C6H14Cl4N4 (Pnnm) | r²SCAN+rVV10 | electrons per atom (filled shells, C 2p) 2.6 | band centre from the valence band top (filled shells, C 2p) -5.27 eV | electrons per atom (filled shells, H 1s) 0.5 | band centre from the valence band top (filled shells, H 1s) -7.22 eV | electrons per atom (filled shells, N 2p) 3.9 | band centre from the valence band top (filled shells, N 2p) -7.77 eV
Ge0.9375Sn0.0625/Zn0.4375Mg0.5625S on GaAs(110) | HSE06+SOC | hole barrier from the first layer into the second 2.808 eV | calculated first layer's gap 0.483 eV | calculated second layer's gap 3.650 eV